{"compound": "magnesium zinc telluride MgZnTe2", "space_group": "P3m1", "method": "PET-OMAD-S (machine-learned potential)", "bulk modulus [GPa]": 41}
{"compound": "collapsed tetragonal calcium iron arsenide", "method": "PBEsol", "bulk modulus [GPa]": 105}
{"compound": "ScP", "space_group": "Fm-3m", "system": "on the lattice of ScAs", "method": "PBEsol", "bulk modulus [GPa]": 72}
{"compound": "rock-salt calcium monotelluride", "space_group": "Fm-3m", "method": "LDA", "bulk modulus [GPa]": 44, "observed": "bulk modulus = 41.8 GPa (rocksalt)"}